DFT results

Formula & Symmetry & Method & Result \\
\hline
arsenopyrite-type iridium pernitride & - & r2SCAN & one-dimensional √⟨u²⟩ for N at 0 K 4.4 pm; one-dimensional √⟨u²⟩ for N at 300 K 5.1 pm; one-dimensional √⟨u²⟩ for Ir at 0 K 2.1 pm; one-dimensional √⟨u²⟩ for Ir at 300 K 3.6 pm \\
monoclinic Li$_{4}$NiPtO$_{6}$ & C2 & r²SCAN+U & magnetic moment 0.00 μB per atom \\